1. bismuth manganite (BiMnO3) [C2/c, No. 15], at 600 K: r2SCAN+U lattice thermal conductivity along the a axis within a single 100 nm grain 1.6 W/mK, phonon thermal conductivity in the b direction inside one 100 nm grain 1.3 W/mK, single-grain lattice thermal conductivity κl (c axis, 100 nm grain) 1.4 W/mK
2. lead diselenite (PbSe2O5) [P2_1/c, No. 14], at 300 K: r²SCAN lattice thermal conductivity along the a axis within a single 100 nm grain 0.65 W/mK, phonon thermal conductivity in the b direction inside one 100 nm grain 0.69 W/mK, single-grain lattice thermal conductivity κl (c axis, 100 nm grain) 0.63 W/mK